* Pd<sub>3</sub>Au<sub>2</sub>In<sub>2</sub>Sn [No. 160]: GGA-PBEsol unit cell volume (hexagonal axes) 448.1 Å³, number of atoms in the cell 24
* Pt<sub>4</sub>CuAl<sub>10</sub> [No. 139]: SevenNet-l3i5 (machine-learned potential) unit cell volume (30 atoms) 517.9 Å³
* TlGaSTe [No. 69]: optB88-vdW unit cell volume (Z = 8) 894.7 Å³
* LaIn<sub>3</sub>Cu<sub>4</sub>O<sub>8</sub> [No. 166]: GGA-PBEsol unit cell volume (hexagonal axes) 704.0 Å³, number of formula units Z 3, volume per atom 14.67 Å³
* HoNiPb<sub>5</sub> [No. 12]: r²SCAN unit cell volume (140 atoms) 3745 Å³, volume per atom 26.75 Å³
* Cd2STe [P3m1]: MACE-MPA-0 (machine-learned potential) unit cell volume 125.9 Å³, number of formula units Z 1, volume per atom 31.48 Å³
* YTiO3 [R3c]: MS1 unit cell volume (hexagonal axes, Z = 6) 364.4 Å³
* MgCdZn<sub>2</sub>O<sub>4</sub> [No. 99]: GGA-PBEsol unit cell volume (8 atoms) 107.6 Å³